Formula, Space group, Theory, Result
ordered BaSe0.8Te0.2, Immm, r2SCAN, conventional cell volume 763.4 Å³; number of atoms in the cell 20; volume per atom 38.17 Å³
In4Bi3SbS4, P1, PET-OMat-S+D3(BJ) (machine-learned potential), conventional cell volume 342.7 Å³; number of atoms in the cell 12; volume per atom 28.56 Å³
Zr3O3N2, Cmcm, r2SCAN, conventional cell volume 458.6 Å³; number of formula units Z 4
Zr3Sn2ON, P2/m, r2SCAN, conventional cell volume 239.5 Å³; number of atoms in the cell 14; volume per atom 17.11 Å³